1. Cu2CrTi3(PO4)6 [R3]: r2SCAN+U energy above hull 13 meV/atom, states at Fermi level 0.30 per eV per atom, unenhanced Sommerfeld coefficient 25.6 mJ/(mol K²), density 3.39 g/cm³